[QSGW with the vertex] 2H-SiC (space group P63mc): vertex-corrected QSGW band gap = 3.71 eV, minimum direct band gap from QSGW with vertex corrections = 5.51 eV [expt.: band gap 3.2 eV (2H); SiC (cubic, F-43m): smallest direct gap 6.0 eV (300 K)]
[QSGW with the vertex] KNbSe2 (space group P63/mmc): vertex-corrected QSGW band gap = 1.36 eV, minimum direct band gap from QSGW with vertex corrections = 1.52 eV